First-principles data

At the PBEsol level, Au2InSb (P4/mmm) shows a unit cell volume of 89.56 Å³ and a number of atoms in the cell of 4.
According to PBEsol, Pb2CaNAs (P4/mmm) has a conventional cell volume of 113.4 Å³ and a number of atoms in the cell of 5.
According to r2SCAN, Ca3SiO4Br2 (P-1) has a cell volume V (20 atoms) of 359.4 Å³.
At the r2SCAN level, α-boron oxide (P3_121) shows a volume of the conventional unit cell of 137.4 Å³ and a number of formula units Z of 3.
According to PET-OMAD-S (machine-learned potential), CaSrZr2O6 (P4/mmm) has a conventional cell volume of 139.0 Å³ and a number of formula units Z of 1.
According to SevenNet-l3i5 (machine-learned potential), VO2 (I41/amd) has a cell volume of 138.0 Å³ and a number of formula units Z of 4.
According to LDA, TiIr2In (Fm-3m) has a unit cell volume of 243.6 Å³ and a number of formula units Z of 4.
According to PBEsol, Ga2AlSbAs2 (P3m1) has a volume of the conventional unit cell (Z = 1) of 148.1 Å³.
At the r2SCAN level, Ag3Ge15O26 (Pm) shows a unit cell volume (Z = 1) of 473.4 Å³.
At the MACE-MPA-0 (machine-learned potential) level, Cu2CdGeS2Se2 (C2) shows a unit cell volume of 353.7 Å³ and a number of atoms in the cell of 16.
At the revTPSS level, PbAg2S2 (P-3m1) shows a cell volume V (Z = 1) of 109.6 Å³.
At the PBE0 level, CsCl-type YRh shows a conventional cell volume of 39.66 Å³ and a number of atoms in the cell of 2.
According to LDA, CaMgIn (I4/mmm) has a unit cell volume (12 atoms) of 316.2 Å³.
At the optB86b-vdW level, terbium iron garnet (Tb3Fe5O12) shows a unit cell volume of 1885 Å³ and a number of atoms in the cell of 160.
According to PBEsol, rock-salt germanium selenide has a cell volume V (8 atoms) of 171.6 Å³.
According to r2SCAN+rVV10, Na2IrO4 (P21/c) has a volume of the unit cell (14 atoms) of 167.3 Å³.